Calculations on tetragonal AlGaTe₅ [I-4] with HSE06 yield a volume of the unit cell of 457.2 Å³ and a number of formula units Z of 2. Calculations on tetragonal Fe₂Al [I4/mcm] with HISS yield a volume of the unit cell of 169.7 Å³ and a number of formula units Z of 4. With r²SCAN, we obtain for monoclinic SnMoO₄ [C2/c] a volume of the unit cell of 363.8 Å³ and a number of formula units Z of 4. With r²SCAN, we obtain for monoclinic CsAlO₂ [P2/m] a volume of the unit cell (Z = 4) of 281.1 Å³ and a volume per atom of 17.57 Å³.